Task: estimate the HSE06 result for Cd3In2GaP3Se3 (space group Cm) (+1.6% (010) biaxial strain).
Answer: lowest optical phonon at the zone centre (negative if imaginary) 50.08 cm⁻¹

Task: estimate the HSE06 result for Al2TaAsO8 (space group Cmmm).
Answer: lowest optical phonon at the zone centre (negative if imaginary) -40.84 cm⁻¹

Task: estimate the LDA result for BiSBr (space group P21/m).
Answer: lowest optical phonon at the zone centre (negative if imaginary) 25.11 cm⁻¹

Q: What does PBEsol give for In2AlAs3 (space group P3m1)?
A: The lowest optical phonon at the zone centre (negative if imaginary) is 38.59 cm⁻¹, the mean lattice thermal conductivity at 300 K is 16.32 W/(m K), the lattice thermal conductivity across the c axis at 300 K is 17.82 W/(m K), the lattice thermal conductivity along the c axis at 300 K is 13.31 W/(m K) and the mean lattice thermal conductivity at 300 K with a single isotope of each element is 16.33 W/(m K).

Task: estimate the HSE06 result for InGa2AlAs4 (space group I-42m).
Answer: lowest optical phonon at the zone centre (negative if imaginary) 74.05 cm⁻¹

Task: estimate the PBEsol result for pyrite-type SiN2 (+1% strain applied along the [110] axis).
Answer: lowest optical phonon at the zone centre (negative if imaginary) 397.8 cm⁻¹, mean electronic relative permittivity 5.609 and long-wavelength refractive index (mean over directions) 2.368

Task: estimate the PBEsol result for RbH2PO3S (space group Cm).
Answer: lowest optical phonon at the zone centre (negative if imaginary) 72.88 cm⁻¹

Q: What does LDA give for LiNaMoSe4 (space group I-4) (remark: doubtful: it relaxed to a cell whose proportions differ from the given one's by over 8%)?
A: The lowest optical phonon at the zone centre (negative if imaginary) is -29.73 cm⁻¹, the mean electronic relative permittivity is 5.750 and the long-wavelength refractive index (mean over directions) is 2.398.

Task: estimate the HSE06 result for Ti3C2N (space group P-3m1) (+2.4% strain applied along the [1-100] axis).
Answer: lowest optical phonon at the zone centre (negative if imaginary) 178.9 cm⁻¹

Task: estimate the EAM (force field) result for TiAlCu2 (space group P4/nmm) (remark: doubtful: it relaxed to a cell whose proportions differ from the given one's by over 8%).
Answer: lowest optical phonon at the zone centre (negative if imaginary) 64.60 cm⁻¹

Task: estimate the Hartree-Fock+SOC result for GaGeP (space group P3m1).
Answer: lowest optical phonon at the zone centre (negative if imaginary) 82.59 cm⁻¹

Q: What does PBEsol give for CsErS2 (space group R-3m) (-2.4% (0001) biaxial strain)?
A: The lowest optical phonon at the zone centre (negative if imaginary) is 57.65 cm⁻¹.